First-principles data

Calculations on orthorhombic InLa$_3$O$_6$ (Cmc2$_1$) with r2SCAN meta-GGA yield an E$_{hull}$ of 29 meV per atom, a cohesive energy E$_c$ of 6.33 eV per atom and a crystal density of 6.33 g/cc.
Calculations on rhombohedral Ce$_2$SeBr$_2$ (R-3m) with r2SCAN+rVV10 yield an E$_{hull}$ of 0.0 meV per atom, a cohesive energy E$_c$ of 4.91 eV per atom and a crystal density of 5.60 g/cc.
With r2SCAN+rVV10, we obtain for Ba6P2N (P21/c) an E$_{hull}$ of 16 meV per atom, a cohesive energy E$_c$ of 3.71 eV per atom and a crystal density of 4.70 g/cc.
Calculations on tetragonal LiFrSe (P4/nmm) with r2SCAN+rVV10 yield an E$_{hull}$ of 0.0 meV per atom, a crystal density of 5.78 g/cc and a ΔE$_f$ with SOC of -1.360 eV per atom.